When Zr₂RuPtBi₂ (I4̄2d) (temperature: 600 K) is calculated with r2SCAN meta-GGA, the cutoff frequency for 50% of the phonon heat transport in 100 nm grains is 54 1/cm and the cutoff frequency for 90% of the phonon heat transport in 100 nm grains is 104 1/cm.

We ran r2SCAN meta-GGA on weberite strontium pyroantimonate (temperature: 300 K) and found that its cutoff frequency for 50% of the phonon heat transport in 100 nm grains is 85 1/cm and its cutoff frequency for 90% of the phonon heat transport in 100 nm grains is 315 1/cm.

We ran r2SCAN meta-GGA on CaPt(BO₃)₂ (R3̄) (temperature: 300 K) and found that its cutoff frequency for 50% of the phonon heat transport in 100 nm grains is 100 1/cm and its cutoff frequency for 90% of the phonon heat transport in 100 nm grains is 208 1/cm.

We ran r2SCAN+rVV10 on KMnSb (P4/nmm) (temperature: 300 K) and found that its cutoff frequency for 50% of the phonon heat transport in 100 nm grains is 54 1/cm and its cutoff frequency for 90% of the phonon heat transport in 100 nm grains is 117 1/cm.

When AsPO₅ (P2₁2₁2₁) (temperature: 600 K) is calculated with r2SCAN meta-GGA, the cutoff frequency for 50% of the phonon heat transport in 100 nm grains is 103 1/cm and the cutoff frequency for 90% of the phonon heat transport in 100 nm grains is 283 1/cm.

We ran r2SCAN+rVV10 on VW₃Se₈ (P6̄m2) (temperature: 300 K) and found that its cutoff frequency for 50% of the phonon heat transport in 100 nm grains is 82 1/cm and its cutoff frequency for 90% of the phonon heat transport in 100 nm grains is 128 1/cm.

When Ca2ScTaO6 (P21/c) (at 300 K) is calculated with r2SCAN meta-GGA, the cutoff frequency for 50% of the phonon heat transport in 100 nm grains is 86 1/cm and the cutoff frequency for 90% of the phonon heat transport in 100 nm grains is 284 1/cm.

We ran r2SCAN meta-GGA on BaAl₄O₇ (C2/c) (temperature: 300 K) and found that its cutoff frequency for 50% of the phonon heat transport in 100 nm grains is 140 1/cm and its cutoff frequency for 90% of the phonon heat transport in 100 nm grains is 410 1/cm.

When TlSmSe₂ (R3̄m) (temperature: 300 K) is calculated with r2SCAN+rVV10, the cutoff frequency for 50% of the phonon heat transport in 100 nm grains is 57 1/cm and the cutoff frequency for 90% of the phonon heat transport in 100 nm grains is 147 1/cm.

When CaMgTe₂ (R3̄m) (temperature: 300 K) is calculated with r2SCAN+rVV10, the cutoff frequency for 50% of the phonon heat transport in 100 nm grains is 62 1/cm and the cutoff frequency for 90% of the phonon heat transport in 100 nm grains is 108 1/cm.

When Sr₃Fe₂(SeO₃)₆ (R3̄c) (temperature: 600 K) is calculated with r2SCAN+U, the cutoff frequency for 50% of the phonon heat transport in 100 nm grains is 42 1/cm and the cutoff frequency for 90% of the phonon heat transport in 100 nm grains is 100 1/cm.

We ran r2SCAN meta-GGA on KBa₃NbO₆ (R3̄c) (temperature: 600 K) and found that its cutoff frequency for 50% of the phonon heat transport in 100 nm grains is 49 1/cm and its cutoff frequency for 90% of the phonon heat transport in 100 nm grains is 250 1/cm.

We ran r2SCAN meta-GGA on CuMgP₂O₇ (P1̄) (temperature: 600 K) and found that its cutoff frequency for 50% of the phonon heat transport in 100 nm grains is 91 1/cm and its cutoff frequency for 90% of the phonon heat transport in 100 nm grains is 356 1/cm.

We ran r2SCAN+U+rVV10 on CsNiI₃ (P6₃/mmc) (temperature: 300 K) and found that its cutoff frequency for 50% of the phonon heat transport in 100 nm grains is 31 1/cm and its cutoff frequency for 90% of the phonon heat transport in 100 nm grains is 86 1/cm.

When AgCuCdGeSe4 (I-4) (at 300 K) is calculated with r2SCAN+rVV10, the cutoff frequency for 50% of the phonon heat transport in 100 nm grains is 38 1/cm and the cutoff frequency for 90% of the phonon heat transport in 100 nm grains is 99 1/cm.

When chalcopyrite lithium gallium telluride (temperature: 300 K) is calculated with r2SCAN+rVV10, the cutoff frequency for 50% of the phonon heat transport in 100 nm grains is 39 1/cm and the cutoff frequency for 90% of the phonon heat transport in 100 nm grains is 82 1/cm.

We ran r2SCAN meta-GGA on Mg₂InPN₄ (Pmn2₁) (temperature: 600 K) and found that its cutoff frequency for 50% of the phonon heat transport in 100 nm grains is 94 1/cm and its cutoff frequency for 90% of the phonon heat transport in 100 nm grains is 319 1/cm.

When HgZn₂Se₃ (Cc) (temperature: 300 K) is calculated with r2SCAN+rVV10, the cutoff frequency for 50% of the phonon heat transport in 100 nm grains is 59 1/cm and the cutoff frequency for 90% of the phonon heat transport in 100 nm grains is 107 1/cm.

We ran r2SCAN meta-GGA on Ca2CdP2 (Cmc21) (at 300 K) and found that its cutoff frequency for 50% of the phonon heat transport in 100 nm grains is 55 1/cm and its cutoff frequency for 90% of the phonon heat transport in 100 nm grains is 180 1/cm.

When ordered Hf₀.₅Ti₀.₅S₂ (C2/m) (temperature: 300 K) is calculated with r2SCAN+rVV10, the cutoff frequency for 50% of the phonon heat transport in 100 nm grains is 57 1/cm and the cutoff frequency for 90% of the phonon heat transport in 100 nm grains is 159 1/cm.

We ran r2SCAN meta-GGA on CuTaO₃F (P1̄) (temperature: 300 K) and found that its cutoff frequency for 50% of the phonon heat transport in 100 nm grains is 79 1/cm and its cutoff frequency for 90% of the phonon heat transport in 100 nm grains is 290 1/cm.

We ran r2SCAN+rVV10 on ZnBeTe₂ (Pmn2₁) (temperature: 600 K) and found that its cutoff frequency for 50% of the phonon heat transport in 100 nm grains is 59 1/cm and its cutoff frequency for 90% of the phonon heat transport in 100 nm grains is 112 1/cm.

When CuAuAl₂Te₄ (I4̄) (temperature: 300 K) is calculated with r2SCAN+rVV10, the cutoff frequency for 50% of the phonon heat transport in 100 nm grains is 50 1/cm and the cutoff frequency for 90% of the phonon heat transport in 100 nm grains is 98 1/cm.

When Sr₆TeSe₂S₃ (C2/m) (temperature: 300 K) is calculated with r2SCAN+rVV10, the cutoff frequency for 50% of the phonon heat transport in 100 nm grains is 62 1/cm and the cutoff frequency for 90% of the phonon heat transport in 100 nm grains is 118 1/cm.